Calculated properties

Al<sub>3</sub>CdSb<sub>3</sub>Te [R3m] was studied in r²SCAN+rVV10, where its formation energy per atom equals -0.29 eV atom⁻¹.